Calculated properties

| Crystal | Symmetry | Functional | Result |
|---|---|---|---|
| Ru4Zn3NiP4 | P-43m | HSEsol | cell volume V (12 atoms) 161.5 Å³; volume per atom 13.46 Å³ |
| Al2Se3 | Cc, monoclinic | DFT (r2SCAN) | cell volume V (20 atoms) 506.2 Å³ |
| Fe5V3O12 | R3, rhombohedral | r2SCAN+U | cell volume V (hexagonal axes, Z = 3) 608.4 Å³; volume per atom 10.14 Å³ |
| Ba2CaB2Se6 | C2/m, monoclinic | DFT (PBEsol) | cell volume V (Z = 2) 585.0 Å³ |